Simulation summary

CaNa2S2 (space group P-3m1) | r2SCAN+D3(BJ) | unit cell volume (5 atoms): 110.6 Å³ | volume per atom: 22.13 Å³
trigonal W2Zr2S3Se5 (space group #156) | PBE+D3(BJ) | unit cell volume: 251.9 Å³ | number of formula units Z: 1
triclinic Sc2GeSe5 (space group #2) | r2SCAN+rVV10 | unit cell volume: 813.1 Å³ | number of atoms in the cell: 32
triclinic ZnGe2P2 (space group #1) | r2SCAN+rVV10 | unit cell volume (20 atoms): 406.4 Å³ | volume per atom: 20.32 Å³
orthorhombic SnMoO5 (space group #26) | r²SCAN | unit cell volume (Z = 2): 223.3 Å³ | volume per atom: 15.95 Å³
Ti2TaAl3 (space group P2/m) | r2SCAN+SOC | unit cell volume (Z = 1): 96.88 Å³
Mn7Ru (space group Im-3m) | HSE (remark: doubtful) | unit cell volume (Z = 2): 264.7 Å³
rhombohedral Fe5NiO8 (space group #166) | CHGNet 0.3.0 (machine-learned potential) (remark: not the ground state) | unit cell volume (hexagonal axes): 466.4 Å³ | number of formula units Z: 3
trigonal magnesium orthogermanate (space group #164) | r²SCAN | unit cell volume: 153.7 Å³ | number of formula units Z: 2
monoclinic ScIn3O6 (space group #7) | SCAN | unit cell volume: 241.7 Å³ | number of formula units Z: 2
tetragonal Sr2Rh3AgSn4 (space group #115) | r²SCAN | unit cell volume: 229.5 Å³ | number of formula units Z: 1
ZrSiNbN3 (space group P3m1) | HSE12s | unit cell volume (6 atoms): 58.97 Å³ | volume per atom: 9.829 Å³
tetragonal SrNi2In2 (space group #139) | r2SCAN+rVV10 | unit cell volume: 204.6 Å³ | number of formula units Z: 2
orthorhombic Li2MnGe2 (space group #74) | GGA-PBE | unit cell volume: 324.4 Å³ | number of atoms in the cell: 20
tetragonal Rb5AuO2Te (space group #123) | PBEsol+D3(BJ) | unit cell volume: 282.7 Å³ | number of formula units Z: 1
trigonal B6N3AsP2 (space group #157) | GFN1-xTB (tight binding) | unit cell volume: 110.7 Å³ | number of atoms in the cell: 12
tetragonal La2Ag3AlSn4 (space group #115) | r²SCAN | unit cell volume (Z = 1): 246.3 Å³ | volume per atom: 24.63 Å³
monoclinic GaAlB2N4 (space group #8) | r2SCAN+D3(BJ) | unit cell volume: 131.8 Å³ | number of formula units Z: 2
Tl2SnSTe2 (space group P3m1) | rev-vdW-DF2 | unit cell volume: 184.5 Å³ | number of atoms in the cell: 6
rhombohedral Cd2SSe (space group #166) | SevenNet-l3i5 (machine-learned potential) | unit cell volume (hexagonal axes, 12 atoms): 267.4 Å³
orthorhombic Hf2ZnAl (space group #47) | SOGGA | unit cell volume: 70.71 Å³ | number of formula units Z: 1
monoclinic Ga2PAs (space group #8) | GFN1-xTB (tight binding) | unit cell volume (16 atoms): 370.7 Å³
orthorhombic Fe5Ni3 (space group #65) | GGA-PBE | unit cell volume: 184.2 Å³ | number of atoms in the cell: 16 | volume per atom: 11.51 Å³
CuCoAuSe3 (space group P2/m) | r2SCAN+rVV10 | unit cell volume: 249.6 Å³ | number of atoms in the cell: 12